C12H12N2O8U in P-1; r2SCAN+rVV10; ΔE to next CB: 0.00 eV; effective mass (holes): 5.1 m_e; DOS effective mass m*_DOS (holes): 10 m_e; VB effective density of states at 300 K: 8e+20 cm^-3; splitting of the top two valence bands: 0.01 eV
CaCoN in P42/mmc; r2SCAN; bulk modulus B: 109 GPa
1T-VTe2 in P-3m1; MS0; magnetization M: 0.45 μB/atom
ThRh2 intermetallic in P63/mmc, positive charge carriers (holes); r2SCAN with spin–orbit coupling (remark: The undoped crystal's own electrons and holes change the coefficient by 10 μV/K or more up to 10²¹ per cm³ at 300 K, up to 10²¹ at 600 K and up to 10²¹ at 900 K, and the second set's often at heavier doping and lower temperature too. Those values, of which some even have their sign reversed, hang on the overlap, and on giving electrons and holes the same relaxation time. HSE06 gives these bands no gap); peak relaxation-time-normalized power factor at 300 K: 0.75 ×10¹⁰ W/(m K² s); peak relaxation-time-normalized power factor at 600 K: 1.2 ×10¹⁰ W/(m K² s); peak relaxation-time-normalized power factor at 900 K: 1.6 ×10¹⁰ W/(m K² s)